Computed values

ScIn6GaN8 [P3m1] by PBEsol => lowest optical-branch frequency at the BZ center (negative for an imaginary mode) 37.56 cm^-1, mean κ_lat (T = 300 K) 43.65 W/m·K, phonon thermal conductivity κph in the plane normal to c at 300 K 53.32 W/m·K, c-axis lattice thermal conductivity at 300 K 24.31 W/m·K, lattice thermal conductivity (κxx + κyy + κzz)/3 at 300 K with one isotope per element 44.10 W/m·K
AgCd2AlTe4 [I-42m], F on Te's site by r2SCAN+rVV10 with HSE06 band edges => (-1/+1) charge transition level above the VBM 0.95 eV, (-1/+1) charge transition level below the CBM 0.87 eV
gold (111)–single-layer WSi2N4 interface by r2SCAN+rVV10 with HSE06 band edges (remark: this method failed a lab check: a barrier's change between two contacts, against spectra) => n-type barrier height 1.45 eV, p-type barrier height 1.25 eV
FeCo7 [P-6m2] by SevenNet-l3i5 (machine-learned potential) => lowest optical-branch frequency at the BZ center (negative for an imaginary mode) 86.20 cm^-1
Cd2GeSiP4 [I-4] by r2SCAN => high-frequency dielectric constant ε∞ (r2SCAN) 10.20
La2Ir2CuSi3 [Amm2] by r2SCAN => formation energy from the elements -0.96 eV per atom
CuZn3InS5 [P1], indium-on-zinc antisite defect (In_Zn), Wyck. 1a, frac. coords. 0.0 0.2 0.4 by r2SCAN with HSE06 band edges => (0/+1) charge transition level above the VBM 2.14 eV, (0/+1) charge transition level below the CBM 0.03 eV
SrCaY4O8 [Amm2], +2.4% biaxial strain in the (001) plane by DD-r2SCANH => theoretical bandgap energy 5.83 eV
Rb2GeClBr3 [Immm] by HSE06 => theoretical smallest valence-to-conduction band gap at the same k-point 1.835 eV
TaCoIrPt [Pmmm] by r2SCAN (remark: metallic, and in good metals electrons carry most of the heat) => B/G ratio 1.82, longitudinal elastic wave velocity (vl) 5.12 km/s, vt 2.89 km/s, average sound velocity 3.21 km/s, θD 394 K, amorphous limit of the lattice thermal conductivity 1.0 W/m·K
K2TiS3 [C2/c] by r2SCAN+rVV10 => centroid of the K-projected phonon DOS 109 cm^-1, centroid of the Ti-projected phonon DOS 261 cm^-1, centroid of the S-projected phonon DOS 213 cm^-1
MgZr5N6 [C2/m] by r2SCAN+rVV10 => transparency bandwidth above the lowest plasmon energy 0.02 eV, spectral bandwidth of optical hyperbolicity 0.00 eV, C* 52, CIELAB L* 88, a* (redness/greenness) -9, colour coordinate b* 51
tristrontium silicate (101) with a Ca4Sb2O (001) overlayer by r2SCAN+rVV10 with HSE06 band edges => valence band discontinuity ΔEv (positive if higher in Ca4Sb2O) 3.03 eV, conduction band discontinuity ΔEc (positive if higher in Ca4Sb2O) -1.22 eV
SrMn4O8 [C2/m], at 600 K by r2SCAN+U => κph 5.4 W/m·K, lattice thermal conductivity κ_pure of isotopically pure material 5.4 W/m·K, phonon thermal conductivity for a grain size of 100 nm 4.6 W/m·K, lattice thermal diffusivity 2.0 mm²/s, isochoric heat capacity Cv 2.73 MJ/(m³ K), mode-heat-capacity-weighted average anharmonic linewidth as a percentage of frequency 2.7
amorphous Ti75Al25 by r2SCAN (remark: a learned potential made the glass; some cells are partly ordered; this method failed its lab check) => κe + κph at 300 K 4.33 W/m·K, charge-carrier thermal conductivity at 300 K 3.49 W/m·K, κ_lat at T = 300 K 0.84 W/m·K
Hf2TaS5Te [P3m1], +0.8% isotropic strain within the (0001) plane by r2SCAN => density of states N(E) averaged over approximately EF ± 0.2 eV 0.354 states/eV per atom
calcium oxide (100) with a rhombohedral barium titanate (11-20) overlayer by r2SCAN+rVV10 with HSE06 band edges => valence band discontinuity ΔEv (positive if higher in BaTiO3) -1.38 eV, conduction band discontinuity ΔEc (positive if higher in BaTiO3) -3.02 eV
Mg3HgS4 [P-43m] by r2SCAN => unit-cell edge length a 5.719 angstrom, mass per unit volume 3.567 g/cm3, average nearest-neighbor distance ⟨dNN⟩ 2.462 angstrom
P2/c MgWO4(110) on Pm-3m BaSnO3(110) by r2SCAN+rVV10 with HSE06 band edges => valence band discontinuity ΔEv (positive if higher in MgWO4) -0.633 eV, conduction band discontinuity ΔEc (positive if higher in MgWO4) 1.60 eV
BiCdS2Br [C2/m], T = 300 K by r2SCAN => κph 0.97 W/m·K, lattice thermal conductivity κ_pure of isotopically pure material 0.97 W/m·K, phonon thermal conductivity for a grain size of 100 nm 0.82 W/m·K, lattice thermal diffusivity 0.62 mm²/s, isochoric heat capacity Cv 1.55 MJ/(m³ K), mode-heat-capacity-weighted average anharmonic linewidth as a percentage of frequency 5.8
Cu3Cr4O12 [Im-3] by r2SCAN+U => average volume of copper atoms by Bader partitioning 8.3 Å^3, average volume of chromium atoms by Bader partitioning 6.8 Å^3, average volume of oxygen atoms by Bader partitioning 10.8 Å^3
Y2O2Se [P-3m1] by r2SCAN => energy spacing of the two uppermost valence bands 0.00 eV
V3OF11 [P21] by r2SCAN+U+rVV10 => mass per unit volume 3.45 g/cm3
Ho2Th [R-3m] by r2SCAN => shear modulus 35 GPa, tensile modulus 84 GPa
C33H20 [I-4] by r2SCAN+rVV10 => CBM effective mass 5.00 mₑ
Li3Ni5OF11 [P1] by r2SCAN+U shifted to the HSE06 gap => direct-transition absorption onset at α = 1 × 10⁴ cm⁻¹ 4.59 eV, theoretical blueshift of the absorption onset from the bandgap 0.16 eV, direct-transition absorption onset at α = 10 × 10⁴ cm⁻¹ 5.81 eV, direct contribution to the absorption coefficient at 589 nm 0.00 per μm, ideal solar cell efficiency for a 0.5 μm thick absorber with direct absorption only 0.0 %
Ta4GeSi [P4/mcc] by r2SCAN => N(EF) with SOC 0.41 per eV per atom
PtAu [P63/mmc] by EAM (force field) => cell volume per atom 16.0 A^3/atom
Ba3Rh4In4 [I-43m] by r2SCAN => C11 98.3 GPa, C12 56.8 GPa, C44 31.5 GPa
LiAlPo2 [I-42d] by r2SCAN shifted to the HSE06 gap+SOC => index of refraction at 589 nm for light polarized perpendicular to the c-axis 3.22, index of refraction for c-polarized light (589 nm) 3.31
Er dopant on the interfacial Co site of the CoSi2(001)/Si(001) contact, sevenfold interface structure, 2D concentration of 1.69×10¹⁴ atoms per cm² by r2SCAN (remark: another sort of site lies lower; a lone dopant may differ; an idealized interface; this method failed its lab check) => barrier height for electrons (ΦB,n) 0.16 eV, φB,p 0.61 eV
sursassite (Mn2Al3Si3O11(OH)3) by r2SCANh => spin contribution to the Mn magnetic moment 4.28 Bohr magnetons